Calculated properties

## Al1 B3 Ba3 O9 (space group No. 148)
DFT (r2SCAN) results
frequency of the highest phonon mode: 1341 cm-1
zone-center wavenumber νLO of the highest longitudinal mode: 1325 cm-1
average phonon frequency ⟨ω⟩: 479 cm-1
first-moment Debye temperature: 919 K
largest phonon band gap: 260 cm-1
zero-point energy: 89.1 meV/atom

## Sc2Hf2O7 (space group C2/m)
DFT (r2SCAN) results
frequency of the highest phonon mode: 999 cm-1
zone-center wavenumber νLO of the highest longitudinal mode: 999 cm-1